| Formula | Space group | Theory | Result |
|---|---|---|---|
| Sc2NiPd | Fm-3m | PET-OMAD-S (machine-learned potential) | unit cell volume (16 atoms) 262.4 Å³; volume per atom 16.40 Å³ |
| AsGa2In3N4 | I-4m2, no. 119 | r2SCAN | volume of the conventional unit cell (Z = 2) 315.9 Å³; volume per atom 15.80 Å³ |
| Hf2MoO8Ti | P2, no. 3 | PBEsol | conventional cell volume 154.4 Å³; number of formula units Z 1 |
| Cs2CuNbSe4 | Fddd, no. 70 | vdW-DF2 | unit-cell volume (Z = 8) 2353 Å³; volume per atom 36.77 Å³ |
| Hg2MgSeTe2 | Cm, no. 8 | PET-OMat-S (machine-learned potential) | volume of the conventional unit cell (12 atoms) 405.5 Å³; volume per atom 33.80 Å³ |
| BaCrF7 | P21/c, no. 14 | r2SCAN | cell volume (36 atoms) 510.5 Å³ |
| CdMg2O8Pt2Zn | Imm2, no. 44 | r2SCAN+D3(BJ)-ATM | volume of the unit cell 322.3 Å³; number of formula units Z 2; volume per atom 11.51 Å³ |
| In20Ni11Y4 | C2/m, no. 12 | r2SCAN | volume of the conventional unit cell (70 atoms) 1318 Å³; volume per atom 18.83 Å³ |
| zinc polonide | P63mc, no. 186 | PBEsol | cell volume (Z = 2) 124.1 Å³ |
| HfO8Zr3 | I-42m, no. 121 | TPSS | volume of the conventional unit cell 270.5 Å³; number of formula units Z 2; volume per atom 11.27 Å³ |
| CoPtPdSi3 | P4mm | r2SCAN | volume of the unit cell (Z = 1) 77.24 Å³ |
| OsSSb | P21/c, no. 14 | PBEsol | volume of the conventional unit cell 220.0 Å³; number of formula units Z 4 |